Calculated properties

Q: What does HSE06 give for interstitial O in amorphous MgAl2O4 (mean over sites) (remark: this method failed its lab check; a learned potential made the glass)?
A: The donor level (+1/0) above E_v is 0.80 eV, the donor level (+1/0) below E_c is 4.37 eV, the acceptor level (0/-1) above E_v is 1.78 eV, the acceptor level (0/-1) below E_c is 3.39 eV, the double acceptor level (-1/-2) above E_v is 1.83 eV and the double acceptor level (-1/-2) below E_c is 3.35 eV.

Q: What does r²SCAN with HSE06 band edges give for a Ge-site vacancy (VGe) in BaGe4O9 (space group P321) (6g (0.15, 0.66, 0.59)) (remark: The perfect crystal gains by a distortion that a defect or a carrier set off in another calculation, so it is probably unstable at 0 K, and these numbers are for the undistorted form)?
A: The donor level (+1/0) above E_v is 2.22 eV, the donor level (+1/0) below E_c is 2.98 eV, the acceptor level (0/-1) above E_v is 3.00 eV and the acceptor level (0/-1) below E_c is 2.20 eV.

Task: estimate the HSE06 result for Sr incorporated on the Ag sublattice (SrAg) in wurtzite-stannite Ag2HgSnSe4.
Answer: donor level (+1/0) above E_v 0.47 eV and donor level (+1/0) below E_c 0.00 eV

Task: estimate the r²SCAN with HSE06 band edges result for Al incorporated on the Mg sublattice (AlMg) in CaMgSi2O6 (space group C2/c).
Answer: transition level (+1/-1) above E_v 5.41 eV and transition level (+1/-1) below E_c 1.10 eV

Task: estimate the r²SCAN+rVV10 with HSE06 band edges result for Li on Zn's site in BaCaZnP2 (space group Cmc21).
Answer: acceptor level (0/-1) above E_v 0.03 eV and acceptor level (0/-1) below E_c 1.17 eV

Task: estimate the r²SCAN with HSE06 band edges result for a Te-site vacancy (VTe) in SrSnTeO6 (space group P312).
Answer: triple donor level (+3/+2) above E_v 0.81 eV, triple donor level (+3/+2) below E_c 3.79 eV, double donor level (+2/+1) above E_v 2.00 eV, double donor level (+2/+1) below E_c 2.59 eV, double acceptor level (-1/-2) above E_v 3.52 eV and double acceptor level (-1/-2) below E_c 1.08 eV

Q: What does r²SCAN with HSE06 band edges give for a H interstitial (H(i)) in MgGa2SiN4 (space group I-42m)?
A: The transition level (+1/-1) above E_v is 3.15 eV and the transition level (+1/-1) below E_c is 1.04 eV.

Q: What does HSE06 give for Be incorporated on the B sublattice (BeB) in K7BaY2B15O30 (space group R32) (Wyckoff position 9d at (0.75, 0, 0)) (remark: further charges may be stable)?
A: The acceptor level (0/-1) above E_v is 1.40 eV and the acceptor level (0/-1) below E_c is 4.78 eV.